According to DFT (PBEsol), rhombohedral Pb3Ge12Si (No. 160) has a unit-cell volume (hexagonal axes) of 1238 Å³, a number of formula units Z of 3 and a volume per atom of 25.78 Å³.
At the DFT (r2SCAN) level, tetragonal Ga2AsN (No. 115) shows a unit-cell volume of 65.76 Å³ and a number of formula units Z of 1.